Calculated properties

Q: What does r²SCAN give for CdO [Fm-3m]?
A: The density is 8.18 g/cm^3 and the cohesion energy is 3.21 eV per atom.
When it is measured, the density is 8.15 g/cm³ (293 K, crystalline) and the cohesive energy is 148 kcal/mol.